First-principles data

## RbBiS2 (space group R-3m, rhombohedral)
vdW-DF2 results
unit cell volume (hexagonal axes): 380.8 Å³
number of atoms in the cell: 12

## Mn2Co3Ga (space group Cmmm, orthorhombic)
DFT-r2SCAN results
unit cell volume (24 atoms): 283.2 Å³
volume per atom: 11.80 Å³